Calculated properties

According to r2SCAN meta-GGA, YFeSn₂ (space group P-1) has an absolute local spin moment on Fe including SOC of 2.51 μB.

According to DD-RSH-CAM, LaYTa₂O₈ (space group P2) has a calculated smallest direct gap of 7.089 eV.

According to r2SCAN+U and HSE06, GeVMoO₆ (space group Pc) has a 46 component of the elastic stiffness tensor in Voigt notation of 5.2 GPa.

At the r2SCAN+rVV10 level, Co(0001) on fluorite-type CeO₂(111) shows an equilibrium interfacial distance d0 of 1.46 Å.